With PBEsol, we obtain for CdZn2S3 [Imm2] a unit-cell volume of 250.5 Å³ and a number of formula units Z of 2.